Calculated properties

According to r²SCAN, cubic NPtV3 in Pm-3m has an E above hull of 0.0 meV per atom, a cohesive energy of the solid of 5.83 eV per atom, a DOS at EF of 0.37 per eV per atom, an unenhanced Sommerfeld coefficient γ of 4.40 mJ/(mol K²), a ρ of 9.82 g/cm3 and a formation energy with SOC of -0.928 eV per atom.
At the r²SCAN level, tetragonal AgY5Zn4 in P4/mmm shows an E above hull of 0.0 meV per atom, a cohesive energy of the solid of 3.31 eV per atom, a DOS at EF of 0.87 per eV per atom, an unenhanced Sommerfeld coefficient γ of 20.6 mJ/(mol K²) and a ρ of 5.91 g/cm3.
According to r2SCAN+rVV10, AlCr4Te8 in F-43m has an E above hull of 15 meV per atom, a cohesive energy of the solid of 3.42 eV per atom, a DOS at EF of 0.39 per eV per atom, an unenhanced Sommerfeld coefficient γ of 11.8 mJ/(mol K²), a ρ of 5.88 g/cm3 and a formation energy with SOC of -0.440 eV per atom.
At the r²SCAN level, rhombohedral Mg2Ni3Rh in R-3m shows an E above hull of 29 meV per atom, a cohesive energy of the solid of 4.02 eV per atom, a DOS at EF of 0.81 per eV per atom, an unenhanced Sommerfeld coefficient γ of 11.46 mJ/(mol K²) and a ρ of 6.71 g/cm3.
According to r2SCAN, harmonic, at constant volume, orthorhombic La2Ru in Pnma has a harmonic heat capacity CV at 298 K (r2SCAN) of 73.5 J/(mol K).
At the r²SCAN level, tetragonal Al7Ba2Cd in P-4m2 shows an E above hull of 5 meV per atom, a cohesive energy of the solid of 3.31 eV per atom, a DOS at EF of 0.25 per eV per atom, an unenhanced Sommerfeld coefficient γ of 5.9 mJ/(mol K²) and a ρ of 3.97 g/cm3.
At the r²SCAN level, cubic AlFeIrV in F-43m shows an E above hull of 36 meV per atom, a cohesive energy of the solid of 5.58 eV per atom, a DOS at EF of 0.38 per eV per atom, an unenhanced Sommerfeld coefficient γ of 3.60 mJ/(mol K²), a ρ of 10.4 g/cm3 and a formation energy with SOC of -0.568 eV per atom.
According to r2SCAN+U, trigonal barium cobalt niobate (Ba3CoNb2O9) in P-3m1 has a phonon entropy Sph(50 K) of 26 J/(mol K), a phonon entropy Sph(100 K) of 98 J/(mol K), a phonon entropy Sph(200 K) of 238 J/(mol K), a phonon entropy Sph(298 K) of 352 J/(mol K), a phonon entropy Sph(600 K) of 585 J/(mol K) and a phonon entropy Sph(1000 K) of 770 J/(mol K).
At the r²SCAN level, rhombohedral IrNb6Ti12 in R-3 shows an E above hull of 107 meV per atom, a cohesive energy of the solid of 5.39 eV per atom, a DOS at EF of 0.78 per eV per atom, an unenhanced Sommerfeld coefficient γ of 34.8 mJ/(mol K²), a ρ of 6.58 g/cm3 and a formation energy with SOC of -0.023 eV per atom.
According to PBEsol+DMFT, orthorhombic CoLa in Cmcm has a Sommerfeld coefficient of 19.750 mJ/(mol K²).
According to r2SCAN+rVV10, tetragonal NaRbS in P4/nmm has a phonon entropy Sph(50 K) of 16.5 J/(mol K), a phonon entropy Sph(100 K) of 44.7 J/(mol K), a phonon entropy Sph(200 K) of 87.3 J/(mol K), a phonon entropy Sph(298 K) of 115.2 J/(mol K), a phonon entropy Sph(600 K) of 166.2 J/(mol K) and a phonon entropy Sph(1000 K) of 204.0 J/(mol K).
At the r²SCAN level, monoclinic Ag5Al7 in Pm shows an E above hull of 43 meV per atom, a cohesive energy of the solid of 3.28 eV per atom, a DOS at EF of 0.30 per eV per atom, an unenhanced Sommerfeld coefficient γ of 8.5 mJ/(mol K²) and a ρ of 6.14 g/cm3.
At the r2SCAN+rVV10 level, orthorhombic CaInK2Sb2 in Ibam shows an E above hull of 66 meV per atom, a cohesive energy of the solid of 2.73 eV per atom, a DOS at EF of 0.22 per eV per atom, an unenhanced Sommerfeld coefficient γ of 3.12 mJ/(mol K²), a ρ of 3.68 g/cm3 and a formation energy with SOC of -0.678 eV per atom.
At the PET-MAD, harmonic, on a structure that the potential relaxed and DFT didn't level, orthorhombic InN2Sc2 in Pmmn shows an upper edge divided by lower edge of the lowest-frequency gap in the phonon spectrum computed with a machine-learning force field (1 without a gap) of 1, a zero-point vibrational energy (ZPVE) from a machine-learning interatomic potential of 58.5 meV per atom and a vibrational entropy at 298 K from a machine-learning potential of 119.0 J/(mol K).
At the r²SCAN level, monoclinic Ba8BiSn2 in C2/m shows an E above hull of 59 meV per atom, a cohesive energy of the solid of 2.92 eV per atom, a DOS at EF of 0.30 per eV per atom, an unenhanced Sommerfeld coefficient γ of 7.7 mJ/(mol K²), a ρ of 4.80 g/cm3 and a formation energy with SOC of -0.635 eV per atom.
At the r²SCAN level, orthorhombic MnNi6Zn5 in Cmmm shows an E above hull of 14 meV per atom, a cohesive energy of the solid of 3.46 eV per atom, a DOS at EF of 0.28 per eV per atom, an unenhanced Sommerfeld coefficient γ of 8.0 mJ/(mol K²) and a ρ of 8.71 g/cm3.
At the PBEsol+DMFT level, cubic Ru7Ti in Fm-3m shows a Sommerfeld coefficient of 24.128 mJ/(mol K²).
According to r2SCAN, harmonic, at constant volume, tetragonal CoNi5Si2 in P4/mmm has a harmonic heat capacity CV at 298 K (r2SCAN) of 177.6 J/(mol K).
According to r²SCAN, monoclinic Nb3Sc2Si4 in P21/c has an E above hull of 0.0 meV per atom, a cohesive energy of the solid of 5.98 eV per atom, a DOS at EF of 0.42 per eV per atom, an unenhanced Sommerfeld coefficient γ of 8.91 mJ/(mol K²) and a ρ of 5.28 g/cm3.
At the PBEsol+DMFT level, cubic TiW3 in Pm-3n shows a Sommerfeld coefficient of 12.124 mJ/(mol K²).
At the r2SCAN+rVV10 level, amorphous silicon tantalum zirconium oxide (Ta/(Si+Ta+Zr) = 0.32, Zr/(Si+Ta+Zr) = 0.24) (remark: a learned potential made the glass) shows a S_vib(300 K) of 2.10 k_B per atom and a zero-point energy (ZPE) of 84.9 meV per atom.
According to r²SCAN, monoclinic CuLiO6Ru2 in Cm has an E above hull of 110 meV per atom, a cohesive energy of the solid of 4.65 eV per atom, a DOS at EF of 0.27 per eV per atom, an unenhanced Sommerfeld coefficient γ of 6.5 mJ/(mol K²) and a ρ of 4.39 g/cm3.
According to self-consistent phonons (a learned potential corrected by r2SCAN+rVV10, on DFT's structure as the potential relaxed it when warm), monoclinic Cd3SSe2 in Cc has a vibrational entropy at 300 K by SCPH in a potential corrected to r2SCAN of 244.2 J/(mol K), a vibrational contribution to the free energy at 300 K by SCPH with an interatomic potential corrected to the r2SCAN level of -45.6 meV per atom, a V(300 K) from SCPH with an ML potential corrected to r²SCAN of 27.32 Å3/atom and an anharmonicity measure σ at 300 K from SCPH with an r2SCAN+rVV10-corrected potential of 0.273.
According to GGA-PBEsol, Ga2AlP2As in Cm has a lowest zone-center optical phonon frequency (negative if imaginary) of 87.72 1/cm, an average electronic part of the relative permittivity of 10.53, a mean linear expansion coefficient α at 300 K of 4.176 ppm/°C, an average Grüneisen parameter at 300 K of 0.580, a heat capacity Cp at 300 K of 131.82 J/(mol K) and a 298.15 K entropy of 163.08 J/(mol K).